## rhombohedral ZnPdF6 (R-3, No. 148)
GGA-PBEsol results
remark: without LO-TO splitting
top zone-centre optical mode: 576 cm^-1

## cubic NbW3 (Pm-3m, No. 221)
r2SCAN meta-GGA results
remark: without LO-TO splitting
top zone-centre optical mode: 229 cm^-1